| Compound | Space group | Functional | Vibrationally corrected PBEsol equilibrium volume at room temperature [A^3/atom] |
|---|---|---|---|
| Mg3V6C2N6 | P-31m | PBEsol, at 300 K with vibrations | 9.52 |